Computed values

| crystal | symmetry | method | remark | result |
|---|---|---|---|---|
| ScInO₃ | R3̄ | r²SCAN | - | cell volume V (hexagonal axes) 394.6 Å³; number of atoms in the cell 30 |
| ordered In₀.₅Al₀.₅Po | I4/mcm | r²SCAN | - | cell volume V 532.5 Å³; number of atoms in the cell 16; volume per atom 33.28 Å³ |
| hcp Hf | P63/mmc | TPSS | - | cell volume V (2 atoms) 43.91 Å³; volume per atom 21.96 Å³ |
| GaAl₃N₃P | Cm | HSE12 | - | cell volume V (16 atoms) 203.8 Å³ |
| Sb₂TeSe₂ | R3̄m | r²SCAN+D4 | - | cell volume V (hexagonal axes, 30 atoms) 879.3 Å³ |
| MoNiSi | F4̄3m | GGA-PBE | - | cell volume V (12 atoms) 175.9 Å³ |
| PbCo₁₅(CO₃)₁₆ | R3̄ | r²SCAN+U | - | cell volume V (hexagonal axes) 2321 Å³; number of atoms in the cell 240 |
| SbNbF₈ | Cmmm | optB88-vdW | - | cell volume V 287.9 Å³; number of atoms in the cell 20 |
| SrNiAl₄ | Pmma | r²SCAN | - | cell volume V 228.1 Å³; number of atoms in the cell 12; volume per atom 19.01 Å³ |
| La₂MgAl | Fm3̄m | r²SCAN | - | cell volume V (16 atoms) 467.8 Å³ |
| carbon dioxide | Pbcn | MACE-MPA-0+D3(BJ) (machine-learned potential) | - | cell volume V (Z = 4) 209.9 Å³ |
| Hf2Ga | I4/mcm | GGA-PBEsol | - | cell volume V 231.6 Å³; number of formula units Z 4 |
| HfGeSn₃S₅Se₅ | P3m1 | PET-OMat-S+D3(BJ) (machine-learned potential) | - | cell volume V (15 atoms) 348.2 Å³ |
| Pt₂Cu | P3̄m1 | r²SCAN | - | cell volume V 42.60 Å³; number of formula units Z 1 |
| YScGa₂N₄ | P4mm | PET-OMat-S+D3(BJ) (machine-learned potential) | - | cell volume V 91.75 Å³; number of atoms in the cell 8 |
| CaMgLaGa | F4̄3m | PBEsol+D3 | - | cell volume V (16 atoms) 417.2 Å³ |
| In3P2Sb | P3m1 | GGA-PBE | - | cell volume V (6 atoms) 177.8 Å³ |
| Hf₅CN₄ | R3̄m | LDA | - | cell volume V (hexagonal axes, 30 atoms) 339.2 Å³ |
| Mn₅In | Cmmm | r²SCAN | doubtful: it relaxed to a cell whose proportions differ from the given one's by over 8% | cell volume V (12 atoms) 193.2 Å³ |
| Pb₃CdSnS₅ | R3m | AM05 | - | cell volume V (hexagonal axes, Z = 3) 738.4 Å³; volume per atom 24.61 Å³ |
| FeGeF6 | P-1 | r²SCAN+U | - | cell volume V 97.60 Å³; number of formula units Z 1; volume per atom 12.20 Å³ |
| AlScZr₂ | P4mm | LDA | - | cell volume V 80.52 Å³; number of atoms in the cell 4 |
| π-lutetium borate | - | r²SCAN0 | - | cell volume V (Z = 12) 620.4 Å³; volume per atom 10.34 Å³ |
| Ga2NP | P-4m2 | GGA-PBE | - | cell volume V 65.00 Å³; number of formula units Z 1 |
| zincblende Si₀.₅Ge₀.₅ | - | LDA | - | cell volume V (8 atoms) 164.7 Å³ |
| Pb₄SSeTe₂ | Pmm2 | HSE | - | cell volume V 250.6 Å³; number of atoms in the cell 8 |
| Cs₃Eu₂Cl₉ | P3̄m1 | r²SCAN+rVV10 | - | cell volume V 454.7 Å³; number of formula units Z 1 |
| Ti₂AgAl₅ | P2 | GGA-PBE | - | cell volume V 133.0 Å³; number of formula units Z 1 |
| MnGa₂ | P4/mmm | r²SCAN | - | cell volume V 48.09 Å³; number of formula units Z 1 |
| calcium hexafluorozirconate | R3̄ | LDA | doubtful: the cells may differ in a second way, such as a distortion that only some of them made, so their differences needn't come from the stated change | cell volume V (hexagonal axes, Z = 3) 417.5 Å³ |
| MoB₂S₄ | P3m1 | r²SCAN+rVV10 | - | cell volume V (7 atoms) 109.0 Å³; volume per atom 15.57 Å³ |
| InGa₂AsSb₂ | Cm | LDA | - | cell volume V 331.9 Å³; number of atoms in the cell 12 |